Compound, Space group, Method, Result
ZrRuSi, #62, DFT-PBEsol, unit cell volume (12 atoms) 189.8 Å³
BaCuSbSe3, Cmcm, r2SCAN+rVV10, unit cell volume (24 atoms) 612.7 Å³
K2WP2, #72, r2SCAN+rVV10, unit cell volume (20 atoms) 554.6 Å³
PtHgPb4, I422, DFT-PBEsol, unit cell volume (12 atoms) 305.5 Å³; volume per atom 25.46 Å³
TaSiC2, #115, DFT-PBEsol, unit cell volume 48.99 Å³; number of atoms in the cell 4
ordered TaW2.5Mo2.5, #12, DFT (r2SCAN), unit cell volume (24 atoms) 385.9 Å³
CaAgAs, #186, DFT (LDA), unit cell volume (6 atoms) 122.4 Å³; volume per atom 20.40 Å³
In2PAs, R3m, DFT-PBE, unit cell volume (hexagonal axes) 671.8 Å³; number of formula units Z 6; volume per atom 27.99 Å³
SnGe, #194, DFT (r2SCAN), unit cell volume 97.00 Å³; number of formula units Z 2
Sc8Ag4Ga3Sn, #123, DFT (r2SCAN), unit cell volume 318.1 Å³; number of atoms in the cell 16
Ag2CuIn4, #12, DFT-PBEsol, unit cell volume 286.5 Å³; number of atoms in the cell 14
TiWRu3Co3, #115, MACE-MPA-0 (machine-learned potential), unit cell volume (8 atoms) 105.0 Å³; volume per atom 13.12 Å³